Calculated properties

formula & space group & theory & result \\
\hline
CdInGaS4 & R3m & HSE06+D3 & volume of the conventional unit cell (hexagonal axes, 21 atoms) 469.1 Å³ \\
stannite Ag$_{2}$ZnSiSe$_{4}$ & - & r²SCAN+rVV10 & volume of the conventional unit cell (Z = 2) 380.0 Å³ \\